Simulation summary

P2S8Zr(001) surface (space group P-4n2, no. 118), outermost layer S, subsurface a half layer of S, P and S by r2SCAN+rVV10 -> surface energy per unit area 0.27 J/m²
Al3ZnZr12 (space group P4/mmm, no. 123) by r2SCAN meta-GGA -> worst-axis ρ_0λ 16.4 ×10⁻¹⁶ Ω m²
2H-MoS2 (space group P63/mmc, no. 194), Cl-Ta pair (ClS–TaMo) by HSE06 hybrid DFT (remark: shallow levels aren't counted) -> most positive stable charge state 0 e, most negative stable charge state -1 e
CaC4O4 (space group I41/amd) by r2SCAN meta-GGA -> bulk elastic modulus 68 GPa